At the r2SCAN+rVV10 with HSE06 band edges level, the scheelite CaWO₄(001)/rhombohedral Sb₂Te₃(0001) interface shows a ΔE_v (CaWO₄ relative to Sb₂Te₃) of -3.59 eV and a ΔE_c (CaWO₄ relative to Sb₂Te₃) of 1.78 eV.
According to r2SCAN+rVV10 with HSE06 band edges, P213 RuSi(100) on Cmcm CaSO4(010) has a ΔE_v (RuSi relative to CaSO₄) of 4.23 eV and a ΔE_c (RuSi relative to CaSO₄) of -3.29 eV.
According to r2SCAN+rVV10 with HSE06 band edges, the cubic AgBr(100)/monoclinic V₂Se₉(110) interface has a ΔE_v (AgBr relative to V₂Se₉) of -0.0261 eV and a ΔE_c (AgBr relative to V₂Se₉) of 0.384 eV.
At the r2SCAN+rVV10 with HSE06 band edges level, the tetragonal YPO₄(100)/orthorhombic Ca₃GeO(110) interface shows a ΔE_v (YPO₄ relative to Ca₃GeO) of -5.08 eV and a ΔE_c (YPO₄ relative to Ca₃GeO) of 2.18 eV.
According to r2SCAN+rVV10 with HSE06 band edges, the tetragonal Cu₂HgSiTe₄(001)/orthorhombic MoO₃(100) interface has a ΔE_v (Cu₂HgSiTe₄ relative to MoO₃) of 2.76 eV and a ΔE_c (Cu₂HgSiTe₄ relative to MoO₃) of 0.25 eV.
At the r2SCAN+rVV10 with HSE06 band edges level, the orthorhombic GeAsSe(001)/tetragonal WO₃(001) interface shows a ΔE_v (GeAsSe relative to WO₃) of 1.77 eV and a ΔE_c (GeAsSe relative to WO₃) of 2.38 eV.
According to r2SCAN+rVV10 with HSE06 band edges, the hexagonal WSe₂(0001)/orthorhombic MgB₇(011) interface has a ΔE_v (WSe₂ relative to MgB₇) of 0.07 eV and a ΔE_c (WSe₂ relative to MgB₇) of -0.66 eV.
According to r2SCAN+rVV10 with HSE06 band edges, Pnma Mg2SiO4(100) on I41/amd HfSiO4(110) has a ΔE_v (Mg₂SiO₄ relative to HfSiO₄) of 2.76 eV and a ΔE_c (Mg₂SiO₄ relative to HfSiO₄) of 2.25 eV.
According to r2SCAN+rVV10 with HSE06 band edges, the cubic AlP(110)/cubic GaAs(110) interface has a ΔE_v (AlP relative to GaAs) of -1.29 eV.
According to r2SCAN+rVV10 with HSE06 band edges, the orthorhombic MgTe₂O₅(010)/cubic Ge(111) interface has a ΔE_v (MgTe₂O₅ relative to Ge) of -1.97 eV and a ΔE_c (MgTe₂O₅ relative to Ge) of 0.628 eV.
At the r2SCAN+rVV10 with HSE06 band edges level, P-4m2 InGaAs2(100) [zincblende (110)] on P-1 Te3SeO8(001) shows a ΔE_v (InGaAs₂ relative to Te₃SeO₈) of 2.72 eV and a ΔE_c (InGaAs₂ relative to Te₃SeO₈) of -0.63 eV.
At the r2SCAN+rVV10 with HSE06 band edges level, the trigonal MgCl₂(0001)/tetragonal Cu₂ZnSiTe₄(001) interface shows a ΔE_v (MgCl₂ relative to Cu₂ZnSiTe₄) of -4.42 eV and a ΔE_c (MgCl₂ relative to Cu₂ZnSiTe₄) of 1.70 eV.